Within r2SCAN+rVV10, orthorhombic Cs₅Nb₂S₄Cl₉ (space group Immm, no. 71) is found to have a unit cell volume (40 atoms) of 1204 Å³.